- Bi<sub>3</sub>SbS<sub>4</sub>F<sub>4</sub> (Pm, #6): r2SCAN+D3(BJ) volume of the unit cell 224.3 Å³, number of formula units Z 1, volume per atom 18.69 Å³
- Cu<sub>2</sub>AlBS<sub>4</sub> (I-4, #82): r2SCAN+rVV10 volume of the unit cell 256.0 Å³, number of formula units Z 2, volume per atom 16.00 Å³
- A7 Sb: MACE-MPA-0 (machine-learned potential) volume of the unit cell (hexagonal axes, 6 atoms) 194.2 Å³
- CsBr<sub>7</sub> (R-3m, #166): HSEsol volume of the unit cell (hexagonal axes) 1418 Å³, number of atoms in the cell 24, volume per atom 59.10 Å³
- CaAg<sub>2</sub>Se<sub>2</sub> (P-3m1, #164): r2SCAN volume of the unit cell 116.0 Å³, number of formula units Z 1, volume per atom 23.19 Å³
- MoRhCo<sub>2</sub> (P4/mmm, #123): MACE-MPA-0 (machine-learned potential) volume of the unit cell (4 atoms) 50.81 Å³
- BaSe<sub>3</sub> (P-42<sub>1</sub>m, #113): rev-vdW-DF2 volume of the unit cell 232.6 Å³, number of formula units Z 2
- CdZnBe<sub>2</sub>Te<sub>4</sub> (I-4, #82): vdW-DF3-opt2 volume of the unit cell 425.6 Å³, number of atoms in the cell 16
- Zr<sub>3</sub>GeO<sub>8</sub> (I-42m, #121): HSE06 volume of the unit cell 261.4 Å³, number of formula units Z 2, volume per atom 10.89 Å³
- Fe<sub>4</sub>Co<sub>3</sub>Si (R-3m, #166): r2SCAN volume of the unit cell (hexagonal axes, 24 atoms) 267.8 Å³, volume per atom 11.16 Å³
- CdZn<sub>4</sub>Se<sub>5</sub> (R3m, #160): r2SCAN+rVV10 volume of the unit cell (hexagonal axes) 706.2 Å³, number of formula units Z 3
- InSbSe (Pm): optB86b-vdW volume of the unit cell 200.0 Å³, number of formula units Z 2, volume per atom 33.33 Å³
- CaFeNiSi<sub>2</sub> (I-4m2, #119): PBEsol volume of the unit cell (Z = 2) 147.0 Å³, volume per atom 14.70 Å³
- Mg<sub>2</sub>MoP<sub>2</sub>F (P-6m2, #187): PBEsol volume of the unit cell (Z = 1) 100.9 Å³
- CaYPt<sub>2</sub> (P4/mmm, #123): PET-OMat-S (machine-learned potential) volume of the unit cell 86.51 Å³, number of formula units Z 1, volume per atom 21.63 Å³
- Ba2Mg6SnSi2 (Cm): SevenNet-l3i5 (machine-learned potential) volume of the unit cell (Z = 4) 1223 Å³, volume per atom 27.80 Å³
- ordered PbS<sub>0.75</sub>Se<sub>0.25</sub> (C2/m, #12): SevenNet-l3i5 (machine-learned potential) volume of the unit cell (16 atoms) 445.4 Å³, volume per atom 27.83 Å³
- LaNbO<sub>4</sub> (Cmc2<sub>1</sub>, #36): r2SCAN volume of the unit cell 328.3 Å³, number of formula units Z 4, volume per atom 13.68 Å³
- Hf<sub>4</sub>ZnAlC<sub>2</sub> (P-6m2, #187): r2SCAN volume of the unit cell 131.4 Å³, number of formula units Z 1
- CdCuAs (I4<sub>1</sub>md, #109): PBEsol volume of the unit cell (12 atoms) 221.2 Å³, volume per atom 18.43 Å³
- KBiZr<sub>2</sub>O<sub>6</sub> (P4/mmm, #123): PBEsol volume of the unit cell (Z = 1) 138.3 Å³, volume per atom 13.83 Å³
- Ti<sub>3</sub>Ir<sub>2</sub>NiGa<sub>3</sub> (P-62m, #189): r2SCAN+rVV10 volume of the unit cell 129.7 Å³, number of atoms in the cell 9, volume per atom 14.41 Å³
- K3AgAu2Cl6 (C2/m): r2SCAN volume of the unit cell 894.6 Å³, number of formula units Z 2
- wurtzite CdSe (P63mc): r2SCAN volume of the unit cell 115.5 Å³, number of formula units Z 2